GGA-PBEsol run on CoHgS2 (R-3m) (remark: doubtful) finished: mean distance d_avg of the 2 nearest atoms from the Hg site = 2.577 angstrom